HSE06 gives Eu2STe (P4/mmm) (remark: another spin order may be lower) a total magnetic moment per formula unit of 13.99 μB. r2SCAN predicts that Sc6Co8Ni8Si7 (scandium cobalt nickel silicide) (Fm-3m) (remark: the magnetic order is undecided) has a total magnetic moment per formula unit of 0.70 μB. r2SCAN gives intermetallic HfCoCuAl (P3m1) a total magnetic moment per formula unit of 1.0 μB. r2SCAN gives intermetallic Co2Ga (Pnma) a total magnetic moment per formula unit of 3.05 μB. r2SCAN+rVV10 gives Ba2ThSb2O (Immm) a total magnetic moment per formula unit of 0.00 μB. PBE predicts that beryllium diboride (R3m) has a total magnetic moment per formula unit of 0.00 μB. PBE gives iron platinum (R-3m) a total magnetic moment per formula unit of 3.13 μB. r2SCANh gives Mg15BeSn16O48 (magnesium beryllium tin oxide) (R3) a total magnetic moment per formula unit of 0.00 μB. r2SCAN gives AuMn2TiO4 (gold manganese titanium oxide) (Pmmm) (remark: another spin order may be lower) a total magnetic moment per formula unit of 9.39 μB. PBEsol gives Mo3Sb4Te2S6 (P-6m2) a total magnetic moment per formula unit of 0.00 μB. r2SCAN gives intermetallic Ni14RhPt (Amm2) a total magnetic moment per formula unit of 11.46 μB. r2SCAN+rVV10 predicts that K2Cu4Te3 (P-62m) has a total magnetic moment per formula unit of 0.00 μB. PBE gives Mg3Ni20P6 (magnesium nickel phosphide) (Fm-3m) a total magnetic moment per formula unit of 0.00 μB. r2SCAN gives LaY9Sc2 (P4/mmm) a total magnetic moment per formula unit of 0.00 μB. rev-vdW-DF2 predicts that intermetallic Ba3Cu4 (R-3m) has a total magnetic moment per formula unit of 0.00 μB. BLYP gives FeBi2SnO6 (iron bismuth tin oxide) (Cm) (remark: not the ground state) a total magnetic moment per formula unit of 4.02 μB. r2SCAN+rVV10 gives tungsten difluoride dioxide (Cc) a total magnetic moment per formula unit of 0.00 μB. r2SCAN gives In4GaP5 (indium gallium phosphide) (P2_1) a total magnetic moment per formula unit of 0.00 μB. PBEsol gives Y3RhO7 (C2221) (remark: another spin order may be lower) a total magnetic moment per formula unit of 2.00 μB. r2SCAN+U+rVV10 gives Hg3MnO2F6 (R-3m) a total magnetic moment per formula unit of 0.00 μB. HSE06 gives CuFe4AlTe8 (copper iron aluminum telluride) (P-42m) (remark: not the ground state) a total magnetic moment per formula unit of 12.00 μB. r2SCAN+U predicts that perovskite GdVO3 has a total magnetic moment per formula unit of 5.0 μB. r2SCAN predicts that intermetallic YPtGa (Pnma) has a total magnetic moment per formula unit of 0.00 μB. r2SCAN gives Cr2Pt2AlGe (chromium platinum aluminum germanide) (P-6m2) a total magnetic moment per formula unit of 0.00 μB. vdW-DF-cx gives cubic GaMo4S8 a total magnetic moment per formula unit of 0.99 μB. LDA gives CoPt3Ni3 (R3m) (remark: another spin order may be lower) a total magnetic moment per formula unit of 4.52 μB. r2SCAN gives SrV2F6 (strontium vanadium fluoride) (P-31m) a total magnetic moment per formula unit of 0.00 μB. r2SCAN+rVV10 gives Ga4AsSe3 (I4/mmm) a total magnetic moment per formula unit of 0.00 μB. PBE gives CuGaF6 (copper gallium fluoride) (R32) a total magnetic moment per formula unit of 0.00 μB. r2SCAN gives alpha-zinc metaphosphate (C2/c) a total magnetic moment per formula unit of 0.00 μB. r2SCAN+rVV10 gives yttrium pyrogermanate (C2/m) a total magnetic moment per formula unit of 0.00 μB. rMS-RPBEl gives intermetallic TmMg3 (Pm-3m) (remark: doubtful: the run may have ended in a false, metastable or unconverged electronic or spin state; other calculations of this phase find no net moment) a total magnetic moment per formula unit of 1.19 μB.